Compound & Symmetry & Case & Theory & Remark & Result \\
\hline
Au$_{2}$TlInS$_{4}$ & #17 & - & DFT (PBEsol) & - & mean atomic volume 24.1 Å3/atom \\
PbMnO(BO3) & Pnma & at 600 K & r2SCAN+U & - & Λ$_{median}$ of heat-carrying phonons 7.9 nm; median speed of heat-carrying phonons 1.8 km/s; median phonon lifetime (heat-carrying modes) 4.7 ps \\
HgGa$_{4}$P$_{4}$Se & #160 & V$_{\mathrm{P}}$ center, Wyck. 3a, frac. coords. 0 0 0.05 & DD-RSH-CAM & further charges may be stable & ε(+1/0) − E$_{v}$ 0.78 eV; E$_{c}$ − ε(+1/0) 0.97 eV; ε(0/−1) − E$_{v}$ 1.07 eV; E$_{c}$ − ε(0/−1) 0.68 eV; ε(−1/−3) − E$_{v}$ 1.72 eV; E$_{c}$ − ε(−1/−3) 0.03 eV \\
Mg$_{3}$MoO$_{6}$ & #146 & at 600 kelvin & DFT (r2SCAN) & - & frequency below which phonons contribute 50% of κ$_{L}$ 82 cm⁻¹; frequency below which phonons contribute 90% of κ$_{L}$ 245 cm⁻¹ \\
(100)-oriented Cs$_{2}$AsF$_{5}$ surface & #107 & film 6.6 angstroms in thickness & DFT (PBEsol) & - & calculated direct band gap 4.752 eV \\
BaAg$_{2}$In$_{2}$ & #139 & - & DFT (r2SCAN) & - & EFG V$_{zz}$ (Ba) 3.29 ×10²¹ V/m²; EFG asymmetry parameter η at the Ba site 0.00; Ba quadrupolar coupling constant C$_{Q}$ (absolute value) 18.8 MHz; max. NQR freq. (Ba) 9.39 MHz; EFG V$_{zz}$ (Ag) -1.94 ×10²¹ V/m²; EFG asymmetry parameter η at the Ag site 0.00 \\
Pt5Pd & P4/mmm & - & DFT (r2SCAN) & - & average DOS within approximately ±0.2 eV of the Fermi level 1.773 states/eV per atom \\
C$_{4}$H$_{8}$CuN$_{2}$O$_{4}$ & #14 & - & r2SCAN+rVV10 & - & n(N 2p) per atom summed over filled states 4.0; occupied N 2p band centre relative to the VBM -6.04 eV; n(H 1s) per atom summed over filled states 0.5; occupied H 1s band centre relative to the VBM -6.42 eV; n(Cu 3d) per atom summed over filled states 9.3; occupied Cu 3d band centre relative to the VBM -2.19 eV \\
Ca$_{3}$Ge$_{2}$As$_{4}$ & #14 & - & DFT (r2SCAN) & - & Ge–As nearest-neighbor distance 2.40 Å; Ca–As nearest-neighbor distance 2.97 Å \\
tetragonal ZnSnAs$_{2}$(100) with a tetragonal MgSiAs$_{2}$(001) overlayer & - & - & r2SCAN+rVV10 with dielectric-dependent hybrid r2SCAN band edges & not checked against measurements & valence band offset ΔE$_{v}$ (positive if lower in ZnSnAs$_{2}$) -0.56 eV; conduction band offset ΔE$_{c}$ (positive if lower in ZnSnAs$_{2}$) 0.79 eV \\
CuGa & #191 & - & DFT (r2SCAN) & - & modulus of rigidity (G) 49.7 GPa; Young modulus 129 GPa; lateral contraction ratio ν 0.30; mass per unit volume 7.35 g/cm3; modulus of hydrostatic compression 108 GPa; A^U 0.27 \\
NaGa(SeO3)2 & Pnma & - & DFT (r2SCAN) & - & E$_{form}$ -1.37 eV atom⁻¹ \\
P63/mmc Tc(10-11) on Pbcn Rh2O3(100) & - & - & r2SCAN+rVV10 with HSE06 band edges & this method failed a lab check: a barrier's change between two metals on one substrate & electron Schottky barrier 0.88 eV; hole Schottky barrier 1.68 eV \\
BaZnOTe & #186 & - & r2SCAN and r2SCAN+rVV10 & signs depend on the cell's orientation & ionic part of the EO coefficient r$_{33}$ -2.71 pm/V; ionic part of the EO coefficient r$_{13}$ -0.02 pm/V; ionic part of the EO coefficient r$_{51}$ -0.13 pm/V \\
LaNiPtSb2 & P4/nmm, tetragonal & - & DFT (r2SCAN) & - & optical reflectivity R at 450 nm 45 %; optical reflectivity R at 550 nm 48 %; optical reflectivity R at 633 nm 52 %; optical reflectivity R at 650 nm 53 % \\
Cu$_{2}$CdSnTe$_{4}$ & #40 & - & SevenNet-l3i5 (machine-learned potential) & - & mean atomic volume 31.0 Å3/atom \\
germanous oxide (GeO) & #31 & - & r2SCAN+rVV10 and r2SCAN & - & largest longitudinal component of the piezoelectric stress tensor in any direction 0.82 C/m2; highest longitudinal piezoelectric charge constant d 6.2 pC/N; largest piezoelectric shear constant d 10.9 pC/N; absolute value of the hydrostatic piezoelectric charge coefficient 3.1 pC/N; highest longitudinal piezoelectric coefficient g 50.4 mV m/N; largest squared thickness coupling factor 3.7 % \\
Gd2SnI2 & P-3m1 & - & r2SCAN+rVV10 & - & mean atomic volume 36.0 Å3/atom \\
LaV3O9 & P21/m & - & DFT (r2SCAN) & - & modulus of rigidity (G) 21.4 GPa; Young modulus 58.6 GPa; lateral contraction ratio ν 0.37; mass per unit volume 4.19 g/cm3; modulus of hydrostatic compression 61.4 GPa; A^U 9.8 \\
C$_{5}$H$_{5}$Br$_{2}$N & #29 & - & r2SCAN+rVV10 & - & conduction-band effective mass 7.00 mₑ \\
YZnGa$_{5}$ & #123 & neutral Y$_{\mathrm{i}}$ center, relative to the pure elements, supercell of 28 atoms & hybrid DFT (HSE06) & doubtful: it includes the strain energy of another functional's geometry & E$_{form}$ -2.70 eV \\
Rb3PaPo4 & Cmmm & - & r2SCAN+rVV10 & - & mean atomic volume 44.5 Å3/atom \\
bilayer with PbBi$_{2}$Te$_{4}$ on top of Bi$_{2}$Se$_{3}$ & - & - & r2SCAN+rVV10 with HSE06 band edges & - & conduction band offset ΔE$_{c}$ (positive if lower in Bi$_{2}$Se$_{3}$) 0.379 eV \\
PbHfGeO$_{5}$ & #15 & - & DFT (r2SCAN) & - & distance to the convex hull 12 meV/atom; atomisation energy per atom 5.85 eV atom⁻¹; mass per unit volume 7.84 g/cm3; ΔH$_{f}$ (incl. SOC) -2.399 eV atom⁻¹ \\
K$_{2}$Na$_{4}$BiSb & #187 & - & r2SCAN+rVV10 shifted to the HSE06 gap & - & zero-frequency electronic refractive index 3.01; ion-clamped dielectric constant 9.05; n(589 nm) 3.92; long-wavelength birefringence 0.234; birefringence at 589 nm 1.874; photon energy at which the direct absorption coefficient reaches 1 μm⁻¹ 0.57 eV \\
Mg$_{5}$Ag & #189 & - & DFT (r2SCAN) & - & EFG V$_{zz}$ (Ag) -0.62 ×10²¹ V/m²; EFG asymmetry parameter η at the Ag site 0.00 \\
Fe3O2(O2)3 & R-3m & - & PBEsol+DMFT at 600 K & - & change in resistivity ρ on lowering the assumed scattering rate from Γ to Γ/10 6 %; electronic contribution to the thermal conductivity of the paramagnetic phase at 600 K (DMFT) 1.8 W/mK; DMFT-calculated S²/ρ in the PM phase at 600 K 0.0 μW/(cm K²) \\
Pd8GeP2 & C2/m & - & DFT (r2SCAN) & - & width of the hyperbolic region 0.00 eV; average interband ε₂ between 800 and 2500 nm 29 \\
La$_{2}$MgNbO$_{6}$ & #14 & - & r2SCAN and HSE06 & - & ion-clamped dielectric constant 4.66; ionic permittivity 19.9; refractive index n 2.16; optical birefringence 0.051; normal-incidence reflectivity from ε$_{∞}$ 0.135; electronic contribution to the polarizability 16.9 Å³ per formula unit \\
Sr7YbIr2O12 & R32 & - & DFT (r2SCAN) & - & Fermi-level DOS including spin-orbit effects 0.38 per eV per atom \\
hafnon (hafnium(IV) silicate) & - & V$_{\mathrm{O}}$ center & DD-RSH-CAM & - & zero-phonon energy for electron capture at a centre of charge +1 4.65 eV; relaxation energy for electron capture in charge state +1 1.50 eV; average phonon energy for electron capture in charge state +1 71 meV; Huang–Rhys factor (lower bound) for electron capture in the +1 charge state 21.1; classical NMP barrier (e⁻ capture, initial charge state +1) 1.66 eV; PL band maximum ħω_max for radiative capture of a CBM electron in charge state +1 3.15 eV \\
Pr$_{2}$MgNiO$_{6}$ & #159 & - & DFT (r2SCAN) & - & mass per unit volume 6.54 g/cm3; decomposition energy (negative if stable) 53 meV/atom \\